We ran r2SCAN+U on hexagonal cesium nickel trifluoride in P63/mmc (T/K = 300) and found that its cubic anharmonic force as a percentage of the harmonic force at classical thermal displacements is 26, its Γ_4ph as a percentage of Γ_total for heat-carrying phonons is 25 and its tunnelling contribution as a percentage of thermal conductivity is 4.
When MnNbTi in I4mm is calculated with DFT-r2SCAN, the R(450 nm) is 63 %, the R(550 nm) is 64 %, the R(633 nm) is 61 % and the R(650 nm) is 60 %.
We ran DFT-HSE06 on In2Pd in I4/mcm ((100) in-plane biaxial strain of -1.6%) (remark: without LO-TO splitting) and found that its ω_max(Γ) is 202 cm^-1.
We ran r2SCAN+U on Mn2BiTlO6 in R3 and found that its hole effective density of states (Nv) at 300 K is 5.6e+19 per cm³, its VB1–VB2 splitting in the spin channel of the VBM is 0.12 eV and its depth of the opposite-spin valence-band top below the VBM is 1.15 eV.
We ran r2SCAN and r2SCAN+rVV10 on Ca2SrBaSe4 in P2/m and found that its high-frequency dielectric constant is 4.99, its lattice contribution to the static dielectric constant is 6.25, its optical refractive index is 2.23, its optical anisotropy Δn is 0.008, its sub-bandgap reflectance is 0.146 and its electronic polarizability αe is 32.1 Å³ per formula unit.
When n-type conduction in La4Ge3 in I-43d is calculated with r2SCAN + spin-orbit coupling (remark: The undoped crystal's own electrons and holes change the coefficient by 10 μV/K or more up to 10²⁰ per cm³ at 300 K, up to 10²⁰ at 600 K and up to 10²¹ at 900 K, and the second set's often at heavier doping and lower temperature too. Those values, of which some even have their sign reversed, hang on the overlap, and on giving electrons and holes the same relaxation time. r2SCAN can close a real gap. HSE06 gives these bands no gap), the peak relaxation-time-normalized power factor at 300 K is 13 ×10¹⁰ W/(m K² s), the peak relaxation-time-normalized power factor at 600 K is 28 ×10¹⁰ W/(m K² s) and the peak relaxation-time-normalized power factor at 900 K is 33 ×10¹⁰ W/(m K² s).
We ran DFT-r2SCAN on gadolinium disulfide (GdS2) in P21/c and found that its average phonon frequency of the Gd atoms is 104 cm^-1 and its average phonon frequency of the S atoms is 237 cm^-1.
When MnCa4F10 in R-3m is calculated with r2SCAN+U, the total magnetic moment per atom is 0.00 Bohr magnetons per atom.
When ordered In0.5Ga1.5O3 in Cm is calculated with DFT-r2SCAN (remark: signs depend on the cell's orientation), the linear EO (Pockels) coefficient r23 is 1.42 pm/V, the linear EO (Pockels) coefficient r42 is 1.37 pm/V, the linear EO (Pockels) coefficient r53 is -1.22 pm/V and the linear EO (Pockels) coefficient r62 is -0.18 pm/V.
We ran DFT-HSE06 on Ca hopping between interstitial positions in gallium antimonide (GaSb) in F-43m (zinc-blende, charge state +2) and found that its migration barrier for 3D percolation is 1.50 eV.
We ran DFT-r2SCAN on a (110)-oriented Sn2Ga2Ca3SiO12 surface in I41/acd and found that its surface formation energy is 2.12 J/m2.
When Fe2CoSn3 in Cmmm is calculated with DFT-r2SCAN, the shear modulus of elasticity is 50 GPa and the Young's modulus is 127 GPa.